DFT results

We ran HSE06+D3 on SnCaO3 (space group Pnma) and found that its unit cell volume (20 atoms) is 240.6 Å³.

We ran r²SCAN on Ti3InN (space group Pm-3m) and found that its unit cell volume (Z = 1) is 73.46 Å³.

We ran HSE on B4PBiSb2 (space group R3m) and found that its unit cell volume (hexagonal axes) is 403.8 Å³ and its number of formula units Z is 3.

When ZnLuAlS4 (space group I-4) is calculated with PET-OMAD-S+D3(BJ) (machine-learned potential), the unit cell volume is 280.0 Å³ and the number of atoms in the cell is 14.

When Re2TiS4Se2 (space group P3m1) is calculated with r²SCAN+D3(BJ), the unit cell volume is 180.0 Å³ and the number of atoms in the cell is 9.

When cubic Sm2O3 is calculated with r²SCAN, the unit cell volume is 1307 Å³, the number of formula units Z is 16 and the volume per atom is 16.34 Å³.

When TiTaRu2 (space group P4/mmm) is calculated with GGA-PBE, the unit cell volume is 61.23 Å³ and the number of atoms in the cell is 4.

When MnCr2 (space group P-3m1) is calculated with r²SCAN, the unit cell volume (3 atoms) is 33.13 Å³.

We ran r²SCAN on BaPbSe2 (space group C2/c) and found that its unit cell volume (Z = 4) is 546.7 Å³.

When TaZr4C4 (space group I4/m) is calculated with r²SCAN, the unit cell volume is 252.6 Å³ and the number of atoms in the cell is 18.

When InY2N3 (space group Immm) is calculated with r²SCAN, the unit cell volume (12 atoms) is 168.2 Å³.

When BeRe3V3Si2 (space group P-62m) is calculated with r²SCAN, the unit cell volume is 114.9 Å³, the number of formula units Z is 1 and the volume per atom is 12.77 Å³.

When SnTi2PbO6 (space group Amm2) is calculated with HSE, the unit cell volume is 271.9 Å³ and the number of formula units Z is 2.

When VTi2Si2 (space group P4/mbm) is calculated with r²SCAN, the unit cell volume (10 atoms) is 144.3 Å³.

We ran Stillinger-Weber (force field) on Hg3Cd3S4Se2 (space group P1) and found that its unit cell volume is 311.0 Å³ and its number of atoms in the cell is 12.

We ran GGA-PBEsol on TiTaGe2Si2 (space group F222) and found that its unit cell volume is 355.9 Å³, its number of atoms in the cell is 24 and its volume per atom is 14.83 Å³.